Simulation summary

Formula  Method  Remark  Calculated optical gap E_opt from Tauc extrapolation [eV]
glassy Ge₂₉Sb₁₉Se₂₉Te₂₃  r2SCAN with HSE06's shift  a learned potential made the glass; this method failed a lab check: Tauc gap, between like materials  0.690